Formula, Symmetry, Functional, Remark, Result
Mg3Pt2AuGa3, P-62m, PET-MAD-S 1.6 (machine-learned potential), doubtful: it relaxed to a cell whose proportions differ from the given one's by over 8%; without LO-TO splitting, ω_max(Γ) 230 1/cm
potassium sodium gallium antimonide KNaGa₂Sb₈, Pmn2₁, r2SCAN+rVV10, -, V/N 31 A^3/atom